First-principles data

| formula | space group | system | functional | result |
|---|---|---|---|---|
| hexagonal SnTi4N2Se | P-6m2, #187 | - | DFT-r2SCAN | bulk modulus K 159 GPa |
| rhombohedral yttrium oxide fluoride | R-3m, #166 | temperature: 300 | DFT-r2SCAN | c-axis κ_lat at 300 K from first-principles Boltzmann transport (r²SCAN) 5.84 W/m·K |